Simulation summary

- TlAuTe3 in C2/c: r2SCAN+rVV10 net spin moment 0.00 μ_B/atom
- Y5LaSb6 in C2/m, no. 12: PET-OMat-S (machine-learned potential) B0 54 GPa
- TaRb2Br4Cl2 in C2/m, no. 12: r2SCAN+rVV10 shifted to the HSE06 gap refractive index extrapolated to infinite wavelength 1.92, ion-clamped dielectric constant 3.70, RI at 589 nm 1.93, long-wavelength Δn 0.020, birefringence value (Δn) at λ = 589 nm 0.160, E_onset (direct absorption, α = 1/μm) 1.59 eV
- rutile TiO2 in P42/mnm, F on O's site next to a vacancy of Ti: hybrid DFT (HSE06) (remark: sensitive to the host's soft mode; F_O–v_Ti(+2) can rearrange into a lower defect; the host may rearrange around F_O–v_Ti(+2); a lower state of F_O–v_Ti(+2) may be missing; F_O–v_Ti can rearrange into a lower defect) total magnetization for charge state q = +2 3 μB
- monoclinic GaTe in C2/m, electrons: HSE06+SOC thermopower at 300 K for a doping level of 1e+18 cm⁻³ -460 μV K⁻¹, thermopower at 300 K for a doping level of 1e+19 cm⁻³ -269 μV K⁻¹, thermopower at 300 K for a doping level of 1e+20 cm⁻³ -123 μV K⁻¹, thermopower at 300 K for a doping level of 1e+21 cm⁻³ -43 μV K⁻¹
- La2N in P-3m1, no. 164: r2SCAN+rVV10 ratio of absorption cross-section to particle volume for a small sphere suspended in water at wavelengths of 400 to 700 nm 28 μm²/μm³, ratio of absorption cross-section to particle volume for a small sphere suspended in water at wavelengths of 700 to 1350 nm 8.5 μm²/μm³
- SrCaGaGeN in P21/m: DFT (r2SCAN) Sr rms displacement from equilibrium along a, ⟨u_a²⟩^(1/2), at 298 K 0.100 Å, rms displacement u_rms of Sr along [010] at T = 298 K 0.096 Å, rms displacement of Sr along c at 298 K 0.093 Å, Ca rms displacement from equilibrium along a, ⟨u_a²⟩^(1/2), at 298 K 0.085 Å, rms displacement u_rms of Ca along [010] at T = 298 K 0.099 Å, rms displacement of Ca along c at 298 K 0.094 Å
- CoYF6 in R-3, no. 148, on the lattice of InCoF6: DFT (r2SCAN) (remark: doubtful: the run may have ended in a false, metastable or unconverged electronic or spin state) calculated band gap 0.00 eV